Calculated properties

Formula	Symmetry	Method	Result
HfAgGa	P-6m2	r2SCAN+SOC	volume of the unit cell 53.42 Å³; number of formula units Z 1
KCO2F (potassium monofluorocarbonate)	P2_1/m	PBE0	volume of the unit cell (10 atoms) 171.9 Å³